First-principles data

antifluorite dilithium selenide (Fm-3m) / PBEsol+SOC / theoretical energy band gap: 2.69 eV